First-principles data

Ta2Te9 [C2/c]
functional: r2SCAN+D3(BJ)
mean distance from the Ta site to its 9 nearest neighbours: 2.898 Å

WSi2(001) covered by MgO(100)
functional: r2SCAN+rVV10
remark: an idealized interface; this method failed its lab check
inverse interface capacitance with frozen ions: 1.5 m²/F
added equivalent oxide thickness with frozen ions: 0.5 Å

YSiHBrF3 [P2/m, no. 10]
functional: HSE06 hybrid DFT
calculated least direct gap: 3.20 eV
calculated band gap with spin-orbit coupling: 3.20 eV

Mg6Pt5Au [P2/m], Sn substituting for Mg (next to 2 Au, 4 Mg and 6 Pt), 1 in 12
functional: rVV10
remark: doubtful: it includes the strain energy of another functional's geometry
substitution energy: 1.34 eV